Crystal, Space group, Theory, Net moment [μB/formula unit]
KCu₂Se₂, #139, r2SCAN, 0.00